- scheelite-type LuO₄V [I4₁/a]: DFT (r2SCAN) unit cell volume (Z = 4) 271.5 Å³, volume per atom 11.31 Å³
- NiAs-type IrSb: DFT (r2SCAN) unit cell volume 78.13 Å³, number of atoms in the cell 4
- B₄P₃TiV₄ [P6̄m2]: r2SCAN+rVV10 unit cell volume 126.2 Å³, number of formula units Z 1, volume per atom 10.52 Å³
- RhCu2 [Fd-3m]: HSE12s unit cell volume (Z = 8) 303.3 Å³